{"formula": "Ruddlesden-Popper Sr2MnO4", "xc": "r2SCAN+U", "unit cell volume [Å³]": 179.3, "number of formula units Z": 2}
{"formula": "hexagonal Rb2AgAuTe2", "sg": "P-6m2", "xc": "r2SCAN", "unit cell volume [Å³]": 205.0, "number of formula units Z": 1}
{"formula": "monoclinic Ga(OH)F2", "sg": "C2/c", "xc": "r2SCAN+rVV10", "unit cell volume [Å³]": 179.4, "number of atoms in the cell": 20}
{"formula": "rhombohedral MoSbF6", "sg": "R-3", "xc": "SevenNet-l3i5 (machine-learned potential)", "remark": "doubtful: it relaxed to a cell whose proportions differ from the given one's by over 8%", "unit cell volume (hexagonal axes, 24 atoms) [Å³]": 435.1}
{"formula": "monoclinic Zr2Pt7", "sg": "C2/m", "xc": "EAM (force field)", "unit cell volume (18 atoms) [Å³]": 312.6}
{"formula": "cubic Ru2CuSn", "sg": "Fm-3m", "xc": "r2SCAN", "unit cell volume [Å³]": 234.4, "number of formula units Z": 4}
{"formula": "orthorhombic dimagnesium titanate (Mg2TiO4)", "sg": "Imma", "xc": "PBEsol", "unit cell volume (56 atoms) [Å³]": 598.3, "volume per atom [Å³]": 10.68}
{"formula": "tetragonal Sc4IrCu3", "sg": "P4/mmm", "xc": "r2SCAN", "unit cell volume [Å³]": 134.8, "number of atoms in the cell": 8, "volume per atom [Å³]": 16.85}
{"formula": "orthorhombic Ta2S5", "sg": "Pmmn", "xc": "PBEsol", "unit cell volume (14 atoms) [Å³]": 373.2}
{"formula": "monoclinic K2HoBiS4", "sg": "P2/m", "xc": "r2SCAN+rVV10", "unit cell volume (Z = 1) [Å³]": 207.7}
{"formula": "tetragonal BaSr3Mg4", "sg": "P4/mmm", "xc": "r2SCAN", "unit cell volume [Å³]": 305.0, "number of formula units Z": 1, "volume per atom [Å³]": 38.13}
{"formula": "monoclinic ruthenia (RuO2)", "sg": "C2/m", "xc": "HSE06", "unit cell volume [Å³]": 198.1, "number of atoms in the cell": 18}
{"formula": "trigonal Sr2CaTe3", "sg": "P-3m1", "xc": "PBEsol", "unit cell volume [Å³]": 206.2, "number of atoms in the cell": 6}
{"formula": "monoclinic NaAgGeF6", "sg": "P2_1/c", "xc": "HSE06", "unit cell volume [Å³]": 526.7, "number of atoms in the cell": 36, "volume per atom [Å³]": 14.63}
{"formula": "tetragonal TaRh", "sg": "P4/nmm", "xc": "PET-OMat-S (machine-learned potential)", "unit cell volume [Å³]": 65.34, "number of atoms in the cell": 4}
{"formula": "rhombohedral Pb4P2S5Te2", "sg": "R-3m", "xc": "LDA", "unit cell volume (hexagonal axes) [Å³]": 936.9, "number of atoms in the cell": 39}
{"formula": "wurtzite HgSe", "sg": "P63mc", "xc": "Stillinger-Weber (force field)", "unit cell volume (Z = 2) [Å³]": 112.6, "volume per atom [Å³]": 28.15}
{"formula": "tetragonal VTaNb", "sg": "I4mm", "xc": "AM05", "unit cell volume (Z = 2) [Å³]": 96.77}
{"formula": "ThCr2Si2-type LaPd2As2", "xc": "HSEsol", "unit cell volume [Å³]": 188.5, "number of atoms in the cell": 10, "volume per atom [Å³]": 18.85}
{"formula": "Sr3Ni2Si3", "sg": "Cmcm", "xc": "r2SCAN", "unit cell volume [Å³]": 705.9, "number of formula units Z": 4}
{"formula": "tetragonal Ca3NdPd4", "sg": "P4/mmm", "xc": "MACE-MPA-0 (machine-learned potential)", "unit cell volume (Z = 1) [Å³]": 180.2}
{"formula": "monoclinic Au2As2P", "sg": "C2/m", "xc": "PBEsol", "unit cell volume (20 atoms) [Å³]": 417.9, "volume per atom [Å³]": 20.89}
{"formula": "monoclinic BeB2C2", "sg": "Cc", "xc": "HSE06", "unit cell volume (Z = 4) [Å³]": 156.2, "volume per atom [Å³]": 7.810}
{"formula": "Sc2YAlO6", "sg": "R3", "xc": "RPBE", "unit cell volume (hexagonal axes) [Å³]": 352.5, "number of formula units Z": 3, "volume per atom [Å³]": 11.75}
{"formula": "orthorhombic Ca6Ag2Al", "sg": "Fmmm", "xc": "r2SCAN", "unit cell volume [Å³]": 1118, "number of atoms in the cell": 36}
{"formula": "tetragonal Mg7Hg8SnSi16As32", "sg": "I-4", "xc": "HSEsol", "unit cell volume (128 atoms) [Å³]": 2985}
{"formula": "rhombohedral ZnRhF6", "sg": "R-3", "xc": "HISS", "unit cell volume (hexagonal axes, Z = 3) [Å³]": 310.5, "volume per atom [Å³]": 12.94}
{"formula": "BaCr5Se8", "sg": "C2/m", "xc": "r2SCAN", "unit cell volume (28 atoms) [Å³]": 607.3, "volume per atom [Å³]": 21.69}
{"formula": "monoclinic Y4CoIrPd", "sg": "P2/m", "xc": "r2SCAN", "unit cell volume [Å³]": 311.9, "number of formula units Z": 2, "volume per atom [Å³]": 22.28}
{"formula": "Ca3BaO", "sg": "Pm-3m", "xc": "MACE-MPA-0 (machine-learned potential)", "unit cell volume [Å³]": 150.3, "number of atoms in the cell": 5, "volume per atom [Å³]": 30.05}
{"formula": "orthorhombic NaLiGeSe3", "sg": "Cmcm", "xc": "r2SCAN+rVV10", "unit cell volume (Z = 4) [Å³]": 558.5, "volume per atom [Å³]": 23.27}
{"formula": "tetragonal SrCo2As2", "sg": "I4/mmm", "xc": "r2SCAN", "unit cell volume (Z = 2) [Å³]": 182.3}